First-principles data

crystal; symmetry; functional; result
Ti2BaF11; Ima2, orthorhombic; r²SCAN; cell volume V (Z = 4) 981.1 Å³
Al2Mo3Ru3; R32, rhombohedral; rev-vdW-DF2; "conventional cell volume (hexagonal axes) 353.8 Å³; number of atoms in the cell 24"
MoHf2B2; P4/mbm, tetragonal; r²SCAN; cell volume V (10 atoms) 133.2 Å³
AlGa3O6; Cm; PBEsol; cell volume (20 atoms) 206.9 Å³
γ-AlH3; -; PBEsol; volume of the conventional unit cell (24 atoms) 228.8 Å³
Al4InSb2As3; I-4m2, tetragonal; LDA; "unit cell volume (20 atoms) 513.6 Å³; volume per atom 25.68 Å³"
ordered Sn0.125Si0.375Ge0.5; P3m1, trigonal; PET-MAD-S 1.6 (machine-learned potential); "unit-cell volume 185.6 Å³; number of atoms in the cell 8"
ordered Ge0.75Sn0.25; Cm, monoclinic; PET-MAD-S 1.6 (machine-learned potential); volume of the unit cell (24 atoms) 624.0 Å³
AuC6F5; Cmcm, orthorhombic; PET-MAD-S 1.6+D3(BJ) (machine-learned potential); "volume of the conventional unit cell (Z = 4) 626.5 Å³; volume per atom 13.05 Å³"
BiReO4; Cmcm, orthorhombic; rSCAN; "unit-cell volume 320.0 Å³; number of atoms in the cell 24; volume per atom 13.33 Å³"
Hf2SrBa3S8; C2, monoclinic; HSE06; "volume of the unit cell 854.5 Å³; number of atoms in the cell 28"
AlIn3As2Sb2; P3m1, trigonal; GAM; "volume of the unit cell 262.8 Å³; number of atoms in the cell 8"
Cs5BiO5; Cm; r²SCAN; cell volume V (Z = 2) 569.6 Å³
TiHfSi2; P21/m, monoclinic; PET-OMAD-S (machine-learned potential); "unit cell volume 125.4 Å³; number of formula units Z 2"
C14H10Br2; P21/c, monoclinic; HSE06+D3; "volume of the unit cell 599.9 Å³; number of formula units Z 2; volume per atom 11.54 Å³"
ordered Ba0.25Ca0.75O; Pm-3m, cubic; PBEsol; "unit cell volume 126.1 Å³; number of atoms in the cell 8"